| Formula | Symmetry | Functional | Result |
|---|---|---|---|
| CaGa2Sb2O7 | R32, #155 | r²SCAN+rVV10 | volume of the conventional unit cell (hexagonal axes) 560.5 Å³; number of atoms in the cell 36 |
| titanium orthosilicate (TiSiO4) | P2, #3 | rigid-ion Morse (force field) | volume of the conventional unit cell (Z = 3) 294.5 Å³; volume per atom 16.36 Å³ |
| Y2GaP3 (yttrium gallium phosphide) | Pnma, #62 | r²SCAN+rVV10 | unit-cell volume 517.7 Å³; number of formula units Z 4 |
| Ba2Ag3Se2P2 | I4/mmm, #139 | vdW-DF-cx | conventional cell volume (Z = 2) 451.1 Å³ |
| Ca4SbTe2Cl | I4/mmm | DFT-LDA | volume of the conventional unit cell 458.0 Å³; number of formula units Z 2 |
| YNbPtZn | Pm | DFT (PBE) | volume of the unit cell 78.17 Å³; number of atoms in the cell 4; volume per atom 19.54 Å³ |
| SnWO5 (tin tungsten oxide) | I4mm, #107 | MACE-MPA-0 (machine-learned potential) | volume of the unit cell 271.3 Å³; number of formula units Z 2 |
| Si2CGe | Pmm2, #25 | r2SCAN meta-GGA | unit cell volume 62.10 Å³; number of atoms in the cell 4 |
| intermetallic CaMgTl2 | Fm-3m, #225 | r2SCAN meta-GGA | volume of the conventional unit cell (16 atoms) 415.2 Å³; volume per atom 25.95 Å³ |
| GaVF6 (gallium vanadium fluoride) | R-3, #148 | HSEsol | conventional cell volume (hexagonal axes) 292.8 Å³; number of formula units Z 3 |
| A15 Nb3Al | Pm-3n | PET-OMATPES (a learned potential that was trained on r²SCAN), at its own relaxed structure and not DFT's | unit cell volume 141.0 Å³; number of atoms in the cell 8 |
| ordered Ba0.5Ca0.5 | Pm-3m, #221 | PET-OMAD-S (machine-learned potential) | unit-cell volume 100.2 Å³; number of atoms in the cell 2; volume per atom 50.09 Å³ |
| lonsdaleite (C) | P63/mmc | DFT-LDA | conventional cell volume 22.10 Å³; number of atoms in the cell 4 |
| Hf3Cu4As2 | P-62m | DFT-LDA | unit cell volume 132.1 Å³; number of formula units Z 1 |
| Sr9Ge3N2 | P-3m1 | r2SCAN meta-GGA | unit cell volume (Z = 1) 410.2 Å³; volume per atom 29.30 Å³ |
| Pb2SnHfO6 (lead tin hafnium oxide) | P4/mmm, #123 | DFT (PBE) | cell volume V (Z = 1) 141.7 Å³ |